Calculated properties

compound & symmetry & method & result \\
\hline
hexagonal Ba$_{2}$H$_{3}$NO$_{6}$ & P-62m, hexagonal & PBE+D4 & cell volume 164.2 Å³; number of formula units Z 1; volume per atom 13.68 Å³ \\
hexagonal Mg$_{14}$InBi & P-6m2, hexagonal & r2SCAN & volume of the conventional unit cell (Z = 1) 366.9 Å³ \\
rhombohedral CsLa$_{2}$Y$_{2}$Te$_{5}$ & R-3m, rhombohedral & r2SCAN+rVV10 & unit cell volume (hexagonal axes) 1048 Å³; number of formula units Z 3; volume per atom 34.94 Å³ \\
tetragonal Be$_{3}$As$_{2}$ & I-42d, tetragonal & r2SCAN & unit cell volume 295.2 Å³; number of formula units Z 4; volume per atom 14.76 Å³ \\
monoclinic HfZr$_{2}$SnTe$_{8}$ & P2/m, monoclinic & HSE06+D3(BJ) & cell volume (Z = 1) 346.2 Å³; volume per atom 28.85 Å³ \\
orthorhombic Ca$_{3}$ZrO$_{5}$ & Pnma, orthorhombic & r2SCAN & unit-cell volume 507.6 Å³; number of atoms in the cell 36; volume per atom 14.10 Å³ \\
tetragonal CdAg$_{2}$VS$_{4}$ & I-4, tetragonal & PET-OMat-S (machine-learned potential) & cell volume 372.2 Å³; number of formula units Z 2 \\
cubic NbP & Fm-3m, cubic & PBEsol & unit cell volume (8 atoms) 126.4 Å³ \\
SnSi3 & P-4m2 & r2SCAN & cell volume V 93.72 Å³; number of atoms in the cell 4 \\
orthorhombic YSc$_{2}$O$_{4}$ & Cmcm, orthorhombic & r2SCAN & volume of the unit cell 331.8 Å³; number of formula units Z 4 \\
tetragonal Cu$_{2}$CdZnO$_{4}$ & P4/mmm, tetragonal & PBE & conventional cell volume 87.64 Å³; number of formula units Z 1 \\
Ca2SnO4 & I4/mmm & rigid-ion Morse (force field) & conventional cell volume 191.8 Å³; number of atoms in the cell 14 \\